Computed values

Q: What does LDA give for Ni (Fm-3m)?
A: The volume of the unit cell (4 atoms) is 40.29 Å³ and the volume per atom is 10.07 Å³.

Q: What does LAK give for PdRb2Cl4 (P4/mmm, no. 123)?
A: The volume of the unit cell is 225.1 Å³ and the number of atoms in the cell is 7.

Q: What does SevenNet-l3i5 (machine-learned potential) give for InCsF3 (R-3, no. 148)?
A: The volume of the unit cell (hexagonal axes) is 652.4 Å³, the number of formula units Z is 6 and the volume per atom is 21.75 Å³.

Task: estimate the r2SCAN result for Mg6O7 (P4/mmm, no. 123).
Answer: volume of the unit cell 124.8 Å³ and number of atoms in the cell 13